Calculated properties

r2SCAN+rVV10 with HSE06 band edges run on zincblende magnesium telluride, praseodymium-on-magnesium substitution (remark: further charges may be stable; 4f levels left out) finished: E(+/0) - E_VBM = 2.48 eV, E_CBM - E(+/0) = 0.85 eV